Calculated properties

* Ta3FeC3 (P4/nmm): r2SCAN net moment per formula unit 0.00 μB
* W2Re2S4Te3Se (Pm): PBE net moment per formula unit 0.00 μB
* Ti2TaRe5N12 (Amm2): r2SCAN net moment per formula unit 0.00 μB
* tin(II) sulfate (SnSO4) (P-1): r²SCAN+rVV10 net moment per formula unit 0.00 μB